Simulation summary

LuCrO2 (P2/c)
functional: r2SCAN+U
abs(C$_{Q}$) for Cr: 39.2 MHz
position of the highest-frequency peak in the chromium NQR spectrum: 19.6 MHz
main component V$_{zz}$ of the EFG tensor at O: 1.58 ×10²¹ V/m²
electric field gradient asymmetry η at the oxygen nucleus: 0.03
abs(C$_{Q}$) for O: 0.979 MHz
position of the highest-frequency peak in the oxygen NQR spectrum: 0.294 MHz

NaIn3Cr2Cl9 (C2/m)
functional: r2SCAN+U+rVV10 shifted to the HSE06 gap
static index of refraction (electronic only): 2.75
optical permittivity ε$_{opt}$: 7.58
optical constant n at 589 nm: 1.90
long-wavelength refractive-index anisotropy: 1.290
Δn at 589 nm: 0.938
energy at which direct absorption first reaches 1 per micrometre: 0.54 eV

M-terbium tantalate, N-for-O substitution, site 8f at 0.24 0.47 0.21
functional: r2SCAN with HSE06 band edges
zero-phonon energy for electron capture at a centre of charge 0: 3.81 eV
Franck–Condon shift for electron capture at charge 0: 1.19 eV
average phonon energy ⟨ħω⟩ for electron trapping at a defect of charge 0: 52 meV
lower bound to the Huang-Rhys S factor for electron capture at a centre in charge state 0: 22.9
emission maximum assuming radiative electron capture by a center of charge 0: 2.62 eV

gallium arsenide (GaAs), W-for-Ga substitution ($\mathrm{W_{Ga}}$)
functional: r2SCAN with HSE06 band edges
transition level ε(1+/0) measured from the VBM: 0.88 eV
transition level ε(1+/0) measured down from the CBM: 0.48 eV
transition level ε(0/1−) measured from the VBM: 1.22 eV
transition level ε(0/1−) measured down from the CBM: 0.14 eV

Pnma NiSi(001) on R-3m B(01-12)
functional: r2SCAN+rVV10
shortest nearest-neighbor distance across the interface: 2.04 Å
interface dipole: 0.01 eV

intermetallic Ba$_{2}$RhPdIn$_{6}$ (Immm, No. 71)
functional: r2SCAN
In 5s orbital occupancy per atom: 1.3
centre of gravity of the occupied In 5s states with respect to the Fermi energy: -5.85 eV
In 5p orbital occupancy per atom: 2.1
centre of gravity of the occupied In 5p states with respect to the Fermi energy: -2.74 eV

HfZrCS (R3m)
functional: SevenNet-0 (machine-learned potential)
compression modulus: 162 GPa

magnesium zinc oxide (MgZn$_{2}$O$_{3}$) (I$\bar{4}$m2, No. 119), +2% biaxial strain in the (001) plane
functional: r2SCAN
strain perpendicular to the (001) plane: -3.317 %